DFT results

orthorhombic NiPd$_{5}$Al$_{2}$ (Pbam) by DFT-r2SCAN => Ni-site V$_{zz}$ 4.06 ×10²¹ V/m², quadrupole asymmetry parameter for nickel 0.07, absolute value of the nuclear quadrupole coupling constant of nickel 15.9 MHz, highest nuclear quadrupole resonance frequency of nickel 7.96 MHz, Al-site V$_{zz}$ 0.66 ×10²¹ V/m², quadrupole asymmetry parameter for aluminum 0.16